Simulation summary

[r2SCAN] CsBC3BrF9(100) surface (space group P2_13), F termination above 2 F, F and CF: occupied surface-state energy referenced to the valence band top = 0.29 eV, isotropic surface stress f (tensile positive) = 0.1 N/m
[r2SCAN] Mg2Al3VS8 (space group R-3m): spacing between the uppermost valence band and the next one of like spin = 0.00 eV
[HSE06] cubic Y2O3 (space group Ia-3), Hf on Y's site next to interstitial O: spin magnetic moment in the +2 charge state = 1 Bohr magnetons, spin magnetic moment in the +1 charge state = 0 Bohr magnetons, spin magnetic moment in the -1 charge state = 0 Bohr magnetons, spin magnetic moment in the -2 charge state = 1 Bohr magnetons
[r2SCAN] SrCu2SiP (space group I4mm): DOS(EF) = 0.22 per eV per atom
[HSE06] Cu2CdGeSeS3 (space group Cm): theoretical bandgap energy = 1.41 eV
[r2SCAN] Zn2MnAl3S8 (space group R-3m), calculated at 300 K: third- to second-order force ratio F3/F2 in percent at classical thermal displacements = 17, percentage share of four-phonon interactions in the scattering of heat-conducting phonons = 4, tunnelling contribution as a percentage of thermal conductivity = 5
[r2SCAN] CaCuZn2 (space group Cmcm): shear modulus = 26.5 GPa, E-modulus = 67.2 GPa, Poisson's ratio = 0.27, density = 5.28 g/cm³, bulk modulus = 44.6 GPa, AU = 1.1
[r2SCAN] SrCaMg2In2 (space group P-3m1): CIELAB lightness L* = 78, color coordinate a* = 4, b* coordinate in CIELAB colour space = 3, CIELAB chroma = 5
[r2SCAN + SOC] FeIr4CuGa2 (space group P4/mmm): Cu orbital magnetic moment (spin quantization axis along c) = -0.010 Bohr magnetons, orbital magnetic moment of copper with spins along the a axis = -0.011 Bohr magnetons
[HSE06] MnIrCoAl (space group P4/nmm), +2.4% [001] uniaxial strain, lateral dimensions fixed: theoretical bandgap energy = 0.00 eV
[r2SCAN+rVV10] Ir(111) deposited on anatase-structured TiO2(001) (remark: this method failed a lab check: a work of adhesion's change between two substrates): interfacial work of separation = 1.27 J m⁻², work of adhesion (limited to the metal's work of cohesion) = 1.27 J m⁻², contact angle θ = 124 °
[r2SCAN] Ti2Mo4Sn3C3 (space group C2/c): 5p orbital population per Sn atom (occupied states) = 2.7, occupied Sn 5p band centre relative to EF = -3.90 eV, 2p orbital population per C atom (occupied states) = 3.2, occupied C 2p band centre relative to EF = -4.96 eV
[r2SCAN with HSE06 band edges] NiSi2 on In2AsP(110) (remark: this method failed a lab check: a barrier's change between two contacts on one III–V crystal; this method failed a lab check: a barrier's change between two nitrides or other such compounds on Si or Ge): n-SBH = -0.10 eV, p-SBH = 0.85 eV
[r2SCAN] Na3Ag3W2O6F6 (space group R-3): compression modulus = 58 GPa
[r2SCAN] Ca2Pd2Ag (space group Immm): electron-phonon interaction constant λel-ph = 0.15, percentage of the electron-phonon coupling constant λ from the three lowest branches = 45 %, critical temperature for superconductivity = 0.00 K, Tc^aniso = 0.00 K, renormalized Sommerfeld coefficient γ0(1 + λep) = 4.0 mJ/(K² mol of formula units), D(EF) including both spins = 0.30 per eV per atom
[r2SCAN] NiRhZnIn (space group Pmmm): Ni 3d PDOS at EF (states/eV/Ni atom) = 0.25, Rh 4d PDOS at EF (states/eV/Rh atom) = 0.33, Zn 3d PDOS at EF (states/eV/Zn atom) = 0.008, In 5s PDOS at EF (states/eV/In atom) = 0.045, In 5p PDOS at EF (states/eV/In atom) = 0.19
[r2SCAN+rVV10 with HSE06 band edges] Fm-3m Cu(111) on Fm-3m BaF2(110), fit 3 (remark: this method failed a lab check: a barrier's change between two metals on one substrate): n-SBH = 3.64 eV, p-SBH = 5.19 eV
[r2SCAN] LiV2O6H (space group C2/c): DOS effective mass md* of the conduction band = 5.4 mₑ, effective density of states for electrons at T = 300 K = 3.1e+20 per cm³, energy separation between the two lowest conduction bands = 0.00 eV, effective hole mass = 5.6 mₑ, valence-band density-of-states effective mass = 16 mₑ, valence band effective density of states Nv at 300 K = 1.6e+21 per cm³
[r2SCAN] NbMn2 (space group P63/mmc): density = 7.62 g/cm³, decomposition energy ΔEd (compound minus competing phases) = -27 meV atom⁻¹, cohesive energy per atom = 4.34 eV atom⁻¹, total DOS at the Fermi energy = 0.78 per eV per atom
[PBEsol] YAgNiGe2 (space group I-4m2): ρ(300 K) = 15.6 micro-ohm cm
[r2SCAN] Mg3Co2Ga (space group P4/mmm) (remark: doubtful: it relaxed to a cell whose proportions differ from the given one's by over 8%): V/N = 16.1 Å³ per atom
[phonons at Γ and the response to a field (r2SCAN)] Ag2MgSiTe4 (space group I-42m), temperature: 600, bands: hse06, carriers: holes, doping: 19: static dielectric constant εs (AMSET input) = 9.9, effective polar optical phonon energy = 27 meV
[PBEsol+D3(BJ)] C5H5BrIN (space group P21/m) (remark: doubtful): reciprocal of the direction-averaged inverse hole effective mass = 5.133 mₑ
[r2SCAN] HfTiAs2 (space group P-6m2): magnitude of e²qQ/h at the Ti site = 11.7 MHz, highest-frequency Ti NQR line = 2.50 MHz